{"compound": "GaCsHP₃O₁₀", "space_group": "Pca2₁, no. 29", "method": "r2SCAN", "r²SCAN energy gap without spin-orbit interaction [eV]": 5.87}
{"compound": "yttrium zirconium fluoride YZr₂F₁₁", "space_group": "Ibam, no. 72", "method": "r2SCAN", "r²SCAN energy gap without spin-orbit interaction [eV]": 6.63}
{"compound": "rubidium potassium gold phosphide Rb₂K₃AuP₂", "space_group": "P6₃/mmc, no. 194", "method": "r2SCAN", "r²SCAN energy gap without spin-orbit interaction [eV]": 0.68}
{"compound": "C₅H₁₁NO₅", "space_group": "Cc, no. 9", "method": "r2SCAN", "r²SCAN energy gap without spin-orbit interaction [eV]": 5.62}
{"compound": "W₃TeO₁₂", "space_group": "P1, no. 1", "method": "r2SCAN", "r²SCAN energy gap without spin-orbit interaction [eV]": 2.34}